DFT results

Within r2SCAN, the dilute limit of Au doping in δ-tungsten mononitride (remark: it replaces W) is found to have a ΔH_soln (at solute saturation) of 1.95 eV and a volume change of the host lattice of 6.1 Å³ per solute atom. A dilute B_Ge center in Ti5Ge3 (titanium germanide) (space group P63/mcm) was studied in r2SCAN, where its ΔH_soln (at solute saturation) equals 1.04 eV and its volume change of the host lattice equals -9.0 Å³ per solute atom. The dilute limit of Mo doping in Co-Pt compound CoPt3 (space group Pm-3m) was studied in r2SCAN (remark: it replaces Co), where its ΔH_soln (at solute saturation) equals 0.07 eV, its volume change of the host lattice equals 3.4 Å³ per solute atom and its impurity moment μ_imp equals 0.1 μB. Within r2SCAN, a dilute As solute in TiCoSi (space group Pnma) (remark: it replaces Si) is found to have a ΔH_soln (at solute saturation) of 0.21 eV and a volume change of the host lattice of 1.5 Å³ per solute atom.